First-principles data

SrPd2SiP (I4mm) by r²SCAN -> plasma frequency 4.44 eV, rms Fermi velocity 5.80 ×10⁵ m/s, resistivity times mean free path 14.7 ×10⁻¹⁶ Ω m², lowest plasma frequency 3.94 eV, highest plasma frequency 5.30 eV, resistivity times mean free path along best axis 10.9 ×10⁻¹⁶ Ω m²
tetragonal AuTlS2 (P4/mbm) by r²SCAN+rVV10 -> plasma frequency 0.47 eV, rms Fermi velocity 2.43 ×10⁵ m/s, resistivity times mean free path 557 ×10⁻¹⁶ Ω m², lowest plasma frequency 0.44 eV, highest plasma frequency 0.52 eV, resistivity times mean free path along best axis 473 ×10⁻¹⁶ Ω m²
NaAg2Cd4 (I4/mmm) by r²SCAN -> plasma frequency 6.16 eV, rms Fermi velocity 9.54 ×10⁵ m/s, resistivity times mean free path 13.4 ×10⁻¹⁶ Ω m², lowest plasma frequency 5.39 eV, highest plasma frequency 6.51 eV, resistivity times mean free path along best axis 12.0 ×10⁻¹⁶ Ω m²
orthorhombic Al5Co6Ge (Cmmm) by r²SCAN -> plasma frequency 4.10 eV, rms Fermi velocity 5.69 ×10⁵ m/s, resistivity times mean free path 17.5 ×10⁻¹⁶ Ω m², lowest plasma frequency 3.88 eV, highest plasma frequency 4.43 eV, resistivity times mean free path along best axis 14.5 ×10⁻¹⁶ Ω m²
HoMg2Cu9 (P63/mmc) by r²SCAN -> plasma frequency 4.65 eV, rms Fermi velocity 5.34 ×10⁵ m/s, resistivity times mean free path 13.4 ×10⁻¹⁶ Ω m², lowest plasma frequency 3.57 eV, highest plasma frequency 6.27 eV, resistivity times mean free path along best axis 7.87 ×10⁻¹⁶ Ω m²
tetragonal RuFe2MgC (P4/mmm) by r²SCAN -> plasma frequency 2.07 eV, rms Fermi velocity 2.56 ×10⁵ m/s, resistivity times mean free path 31.6 ×10⁻¹⁶ Ω m², lowest plasma frequency 2.04 eV, highest plasma frequency 2.08 eV, resistivity times mean free path along best axis 31.3 ×10⁻¹⁶ Ω m²
Ta5Ga2As (Fmmm) by r²SCAN -> plasma frequency 2.89 eV, rms Fermi velocity 3.01 ×10⁵ m/s, resistivity times mean free path 19.7 ×10⁻¹⁶ Ω m², lowest plasma frequency 2.22 eV, highest plasma frequency 3.32 eV, resistivity times mean free path along best axis 15.8 ×10⁻¹⁶ Ω m²
hexagonal PdLaP (P-6m2) by r²SCAN -> plasma frequency 2.12 eV, rms Fermi velocity 3.54 ×10⁵ m/s, resistivity times mean free path 46.1 ×10⁻¹⁶ Ω m², lowest plasma frequency 1.76 eV, highest plasma frequency 2.28 eV, resistivity times mean free path along best axis 43.8 ×10⁻¹⁶ Ω m²
cubic ordered ScMg0.5Hg0.5 (Fm-3m) by r²SCAN -> plasma frequency 2.27 eV, rms Fermi velocity 2.67 ×10⁵ m/s, resistivity times mean free path 29.5 ×10⁻¹⁶ Ω m²
TiNb4Mo (P-3m1) by r²SCAN -> plasma frequency 6.07 eV, rms Fermi velocity 4.36 ×10⁵ m/s, resistivity times mean free path 6.41 ×10⁻¹⁶ Ω m², lowest plasma frequency 6.06 eV, highest plasma frequency 6.10 eV, resistivity times mean free path along best axis 6.39 ×10⁻¹⁶ Ω m²
tetragonal GaPd4Mg5 (P4/mmm) by r²SCAN -> plasma frequency 6.35 eV, rms Fermi velocity 9.04 ×10⁵ m/s, resistivity times mean free path 11.7 ×10⁻¹⁶ Ω m², lowest plasma frequency 5.89 eV, highest plasma frequency 6.57 eV, resistivity times mean free path along best axis 10.5 ×10⁻¹⁶ Ω m²
tetragonal Zn2AuCa3 (P4/mmm) by r²SCAN -> plasma frequency 5.82 eV, rms Fermi velocity 6.88 ×10⁵ m/s, resistivity times mean free path 11.0 ×10⁻¹⁶ Ω m², lowest plasma frequency 5.61 eV, highest plasma frequency 5.93 eV, resistivity times mean free path along best axis 10.5 ×10⁻¹⁶ Ω m²
LaRuRh2B (P4/mmm) by r²SCAN -> plasma frequency 4.36 eV, rms Fermi velocity 4.04 ×10⁵ m/s, resistivity times mean free path 11.4 ×10⁻¹⁶ Ω m², lowest plasma frequency 4.08 eV, highest plasma frequency 4.86 eV, resistivity times mean free path along best axis 9.18 ×10⁻¹⁶ Ω m²
Y2Pd2Cu15 (R-3m) by r²SCAN -> plasma frequency 4.35 eV, rms Fermi velocity 5.54 ×10⁵ m/s, resistivity times mean free path 15.3 ×10⁻¹⁶ Ω m², lowest plasma frequency 4.15 eV, highest plasma frequency 4.73 eV, resistivity times mean free path along best axis 13.6 ×10⁻¹⁶ Ω m²
Sc2PdB6 (Pbam) by r²SCAN -> plasma frequency 2.59 eV, rms Fermi velocity 2.90 ×10⁵ m/s, resistivity times mean free path 22.8 ×10⁻¹⁶ Ω m², lowest plasma frequency 2.01 eV, highest plasma frequency 3.36 eV, resistivity times mean free path along best axis 14.3 ×10⁻¹⁶ Ω m²
La2Mg12Pt7 (P-6) by r²SCAN -> plasma frequency 3.64 eV, rms Fermi velocity 4.95 ×10⁵ m/s, resistivity times mean free path 20.1 ×10⁻¹⁶ Ω m², lowest plasma frequency 3.40 eV, highest plasma frequency 4.06 eV, resistivity times mean free path along best axis 15.3 ×10⁻¹⁶ Ω m²
tetragonal BiZnAu4 (P4/mmm) by r²SCAN -> plasma frequency 6.40 eV, rms Fermi velocity 10.0 ×10⁵ m/s, resistivity times mean free path 12.5 ×10⁻¹⁶ Ω m², lowest plasma frequency 6.04 eV, highest plasma frequency 6.57 eV, resistivity times mean free path along best axis 12.2 ×10⁻¹⁶ Ω m²
TaV2PtN (P4/mmm) by r²SCAN -> plasma frequency 3.70 eV, rms Fermi velocity 4.49 ×10⁵ m/s, resistivity times mean free path 17.0 ×10⁻¹⁶ Ω m², lowest plasma frequency 3.00 eV, highest plasma frequency 4.01 eV, resistivity times mean free path along best axis 15.2 ×10⁻¹⁶ Ω m²
orthorhombic InCuBa (Pnma) by r²SCAN -> plasma frequency 1.88 eV, rms Fermi velocity 4.29 ×10⁵ m/s, resistivity times mean free path 65.0 ×10⁻¹⁶ Ω m², lowest plasma frequency 1.84 eV, highest plasma frequency 1.91 eV, resistivity times mean free path along best axis 63.5 ×10⁻¹⁶ Ω m²
tetragonal Ga2Pd9Mg (P4/mmm) by r²SCAN -> plasma frequency 4.44 eV, rms Fermi velocity 3.58 ×10⁵ m/s, resistivity times mean free path 10.3 ×10⁻¹⁶ Ω m², lowest plasma frequency 4.07 eV, highest plasma frequency 4.62 eV, resistivity times mean free path along best axis 9.75 ×10⁻¹⁶ Ω m²
monoclinic AuHf4Si4 (C2/m) by r²SCAN -> plasma frequency 3.19 eV, rms Fermi velocity 4.29 ×10⁵ m/s, resistivity times mean free path 22.8 ×10⁻¹⁶ Ω m², lowest plasma frequency 3.03 eV, highest plasma frequency 3.40 eV, resistivity times mean free path along best axis 20.9 ×10⁻¹⁶ Ω m²
trigonal BiSn6Ba2 (P-3m1) by r²SCAN -> plasma frequency 4.17 eV, rms Fermi velocity 7.07 ×10⁵ m/s, resistivity times mean free path 21.3 ×10⁻¹⁶ Ω m², lowest plasma frequency 3.16 eV, highest plasma frequency 4.59 eV, resistivity times mean free path along best axis 18.0 ×10⁻¹⁶ Ω m²
orthorhombic OsCr2TlO8 (Cmmm) by r²SCAN+U -> plasma frequency 1.14 eV, rms Fermi velocity 1.33 ×10⁵ m/s, resistivity times mean free path 55.7 ×10⁻¹⁶ Ω m², lowest plasma frequency 0.85 eV, highest plasma frequency 1.28 eV, resistivity times mean free path along best axis 45.7 ×10⁻¹⁶ Ω m²
rhombohedral Ni2BaGe (R-3m) by r²SCAN -> plasma frequency 4.98 eV, rms Fermi velocity 5.38 ×10⁵ m/s, resistivity times mean free path 11.5 ×10⁻¹⁶ Ω m², lowest plasma frequency 1.69 eV, highest plasma frequency 5.98 eV, resistivity times mean free path along best axis 8.10 ×10⁻¹⁶ Ω m²